Compound	Symmetry	System	Theory	Result
Rh2PtTi4	R-3m	-	HSE06	formation energy -0.72 eV/atom
BeTl2GeTe4	I-42m	33% unlike-species pairs, I-42m ordering	PBEsol+D3(BJ)	density of states within about 0.4 eV of the Fermi level 0.307 states/eV per atom
AgCo3Pd2Se8	R3m	-	r2SCAN	formation energy -0.32 eV/atom
Ir3CuAl6	P3m1	-	HSE06	density of states within about 0.2 eV of the Fermi level 0.315 states/eV per atom
LaCoAl6	P4/mmm	using the LaCoGa6 cell parameters	r2SCAN	elastic constant C33 209.5 GPa; elastic constant C44 53.22 GPa; Poisson's ratio (Hill average) 0.262; longitudinal speed of sound in a polycrystal 6.638 km/s; transverse speed of sound in a polycrystal 3.768 km/s; elastic Debye temperature 476.7 K
ScNi4Ga	Cmmm	-	r2SCAN	colour CIELAB (L*) 82; colour CIELAB (a*) 1; colour CIELAB (b*) 6; colour CIELAB (C*) 6
AsO2 (1 0 1)	Pnma	As-terminated, with 2 O beneath	r²SCAN+rVV10	outer atoms move out from slab middle (As) -1.02 Å
KLi6TaO6	R-3m	p-type conduction	HSE06 with spin–orbit coupling	highest power factor over relaxation time (300 K) 7.3 ×10¹⁰ W/(m K² s); highest power factor over relaxation time (600 K) 27 ×10¹⁰ W/(m K² s); highest power factor over relaxation time (900 K) 41 ×10¹⁰ W/(m K² s)